First-principles data

D03-ordered Fe3Al (331) / r2SCAN meta-GGA / surface energy: 2.29 J/m2
Ba3SiO [R-3c], (01-18) surface / r2SCAN+rVV10 / surface energy: 0.69 J/m2